{"formula": "In7La3Ni2", "sg": "Cmmm", "xc": "r²SCAN", "relative width of the superconducting gap distribution on the Fermi surface in r2SCAN, with any spin-orbit coupling correction [%]": 59, "clean-limit λL (r2SCAN, SOC-corrected where applicable) [nm]": 74, "intrinsic coherence length ξ0 (r²SCAN, SOC-corrected where applicable) [nm]": 278, "product λ⟨ω²⟩ of EPC constant and mean square phonon frequency in r2SCAN, with any SOC correction [meV²]": 59, "Allen-Dynes logarithmic average frequency ωln (r2SCAN, any SOC correction included) [meV]": 7.3, "depairing current density Jd of the defect-free crystal [MA/cm²]": 6.5}